Computed values

formula & symmetry & functional & remark & magnetic moment [μB/formula unit] \\
\hline
SnHg$_{2}$S$_{4}$ & I$\bar{4}$ & r²SCAN+rVV10 & - & 0.00 \\
HgAu & P$\bar{3}$m1 & r²SCAN+rVV10 & - & 0.00 \\
CrK$_{2}$F$_{5}$ & C2/c & r²SCAN+U & - & 0.00 \\
Ni3TeO6 & R3 & SCAN & other calculations of this phase find no net moment & 2.0 \\
SmIr₄B₄ & P4₂/n & DFT (r2SCAN) & 4f moments left out & 0.00 \\
In$_{2}$SrI$_{8}$ & I422 & r²SCAN+rVV10 & - & 0.00 \\
W$_{2}$Ba$_{4}$K$_{2}$O$_{11}$ & P1 & DFT (r2SCAN) & - & 0.00 \\
Sn$_{3}$Li$_{8}$Na$_{4}$Sb & I4/mmm & DFT (r2SCAN) & - & 0.00 \\
ZrSnF6 & R-3 & r²SCAN+rVV10 & - & 0.00 \\
D03-ordered CoFe$_{3}$ & - & GAM & - & 9.80 \\
Ni4Mn3Fe & I4/mmm & mBEEF & - & 17.44 \\
PtAlCrSe4 & P21/m & r²SCAN+rVV10 & - & 0.00 \\